Within PET-OMAD-S (machine-learned potential), Ga3AlAs4 (space group P-4m2) is found to have a lowest zone-centre optic mode frequency (negative when imaginary) of 63.41 cm^-1, an average linear thermal expansion coefficient at 300 K of 5.810 ×10⁻⁶ K⁻¹, an overall Grueneisen parameter (T = 300 K) of 0.668, a CP(T = 300 K) of 185.12 J/(mol K) and an absolute entropy at 298.15 K of 259.52 J/(mol K).
NaLiAl2Se4 (space group I-4) was studied in a learned potential, harmonic, on a structure that the potential relaxed and DFT didn't, where its first phononic band gap edge ratio from a machine-learned interatomic potential (upper/lower, 1 when there is no gap) equals 1.12, its zero-point energy from a machine-learned potential equals 38.4 meV per atom and its MLIP vibrational entropy S_vib at 298 K equals 255.2 J/(mol K).
Within PBEsol, quasi-harmonic to first order, at constant pressure, with the electrons' part, if any, Ni3B (trinickel boride) (space group Pnma) is found to have a PBEsol specific heat at constant pressure at 300 K of 86.8 J/(mol K). In the lab, it shows a heat capacity of 89.6 J/(mol K) (298 K).
La2Hg2Cd12Zn3 (space group R-3m) was studied in PBEsol, quasi-harmonic to first order, at constant pressure, with the electrons' part, if any, where its PBEsol specific heat at constant pressure at 300 K equals 492 J/(mol K).
Within a learned potential, harmonic, at constant volume, on a structure that the potential relaxed and DFT didn't, SnRuSe (space group Pmn2_1) (element: Sn) is found to have a lattice specific heat Cv at 298 K (harmonic phonons, ML potential) of 69.9 J/(mol K).
CaHg (space group R-3m) was studied in PET-OMAD-S (machine-learned potential), where its average linear thermal expansion coefficient at 300 K equals 23.84 ×10⁻⁶ K⁻¹, its overall Grueneisen parameter (T = 300 K) equals 1.774, its CP(T = 300 K) equals 50.56 J/(mol K) and its absolute entropy at 298.15 K equals 96.50 J/(mol K).
YCu (space group Pm-3m) was studied in PET-OMAD-S (machine-learned potential), where its average linear thermal expansion coefficient at 300 K equals 14.37 ×10⁻⁶ K⁻¹, its overall Grueneisen parameter (T = 300 K) equals 1.551, its CP(T = 300 K) equals 49.60 J/(mol K) and its absolute entropy at 298.15 K equals 85.04 J/(mol K).
Within PBEsol, CuAu-ordered InGaSb2 (space group P-4m2) is found to have a lowest zone-centre optic mode frequency (negative when imaginary) of 42.12 cm^-1, an average linear thermal expansion coefficient at 300 K of 5.898 ×10⁻⁶ K⁻¹, an overall Grueneisen parameter (T = 300 K) of 0.652, a CP(T = 300 K) of 96.40 J/(mol K) and an absolute entropy at 298.15 K of 167.48 J/(mol K).